compound & space group & functional & remark & result \\
\hline
RbMgNiF$_6$ & Imma & PBE+U & - & unit cell volume 542.9 Å³; number of atoms in the cell 36 \\
La$_4$Bi$_2$AsTe & P2/m & HSE & - & unit cell volume (8 atoms) 271.2 Å³ \\
BaAuIn$_3$ & I4mm & optB86b-vdW & - & unit cell volume (Z = 2) 277.4 Å³ \\
Ni$_3$Au$_5$ & Cmmm & r²SCAN & - & unit cell volume 240.2 Å³; number of atoms in the cell 16 \\
LiDyS$_2$ & P6$_3$mc & r²SCAN+rVV10 & - & unit cell volume (8 atoms) 161.9 Å³; volume per atom 20.24 Å³ \\
Ca$_3$CdBr$_6$Cl$_2$ & C2/m & r²SCAN+rVV10 & - & unit cell volume 718.1 Å³; number of formula units Z 2 \\
Ru2BeSi & Fm-3m & r²SCAN & - & unit cell volume 184.0 Å³; number of formula units Z 4 \\
SrCuZnGe$_2$ & I-4m2 & PET-OMat-S (machine-learned potential) & - & unit cell volume (Z = 2) 197.0 Å³ \\
SrMgF$_4$ & Cmc2$_1$ & GGA-PBE & - & unit cell volume 334.9 Å³; number of formula units Z 4 \\
Nb & - & optB88-vdW & - & unit cell volume 36.33 Å³; number of atoms in the cell 2; volume per atom 18.17 Å³ \\
MgZr2N3 & Immm & r²SCAN & - & unit cell volume 139.1 Å³; number of formula units Z 2 \\
C17H15NO4 & P1 & PET-MAD-S 1.6+D3(BJ) (machine-learned potential) & doubtful: the cell isn't fully relaxed & unit cell volume 347.1 Å³; number of atoms in the cell 37 \\
Pd$_7$Hg & Fm-3m & GFN1-xTB (tight binding) & - & unit cell volume 504.0 Å³; number of formula units Z 4; volume per atom 15.75 Å³ \\
Hf$_2$SnSe$_5$Te & Cm & HSE06+D3 & - & unit cell volume 492.1 Å³; number of formula units Z 2 \\
SrCuGe & P6$_3$/mmc & HSE & - & unit cell volume 143.1 Å³; number of formula units Z 2; volume per atom 23.85 Å³ \\
ScInN2 & R-3m & PET-OMat-S (machine-learned potential) & - & unit cell volume (hexagonal axes, 12 atoms) 147.4 Å³ \\
Rb$_4$CaO$_3$ & Cc & r²SCAN & - & unit cell volume 715.8 Å³; number of atoms in the cell 32 \\
Sc$_{12}$Hf$_6$Ti$_6$C$_{17}$ & P-3m1 & r²SCAN & - & unit cell volume (41 atoms) 590.0 Å³ \\
NaLiBe2As2 & P-3m1 & optB86b-vdW & - & unit cell volume (6 atoms) 102.0 Å³; volume per atom 17.00 Å³ \\
BaZrBr6 & C2/m & r²SCAN+rVV10 & - & unit cell volume 549.3 Å³; number of formula units Z 2 \\
ScVF6 & Fm-3m & OFR2 & - & unit cell volume 486.2 Å³; number of atoms in the cell 32 \\
BiPO4 & Cmcm & r²SCAN+D3(BJ)-ATM & - & unit cell volume (24 atoms) 318.7 Å³ \\
HfZrO$_4$ & P2$_1$/c & rev-vdW-DF2 & - & unit cell volume (12 atoms) 151.4 Å³ \\
KMg$_2$Cd$_2$Bi$_3$ & R-3m & HSE & - & unit cell volume (hexagonal axes) 786.5 Å³; number of formula units Z 3 \\